Calculations on hexagonal B1 Co1 (P6₃/mmc, #194) with DFT (LDA) yield a lowest zone-centre optic mode frequency (negative when imaginary) of 290.6 cm⁻¹.
With DFT-r2SCAN, we obtain for a random mixed crystal of Cu₂ZnSn₀.₈₇₅Ge₀.₁₂₅S₄ (I4̄, #82) an average nearest-neighbor distance d(Sn–S) of 2.44 angstrom and an average nearest-neighbor distance d(Ge–S) of 2.27 angstrom.
With DFT-r2SCAN, we obtain for triclinic La2 Mo2 O9 (P1, #1) a position of the strongest infrared absorption band of 752 cm⁻¹, an IIR of the strongest band of 816 km/mol, a total infrared intensity of 13358 km/mol and a highest infrared-active longitudinal optical mode frequency of 964 cm⁻¹.
Calculations on La3Pt2AuIn3 (P-62m) with DFT-r2SCAN yield a Fermi-level density of states g(EF) in the presence of SOC of 0.53 per eV per atom.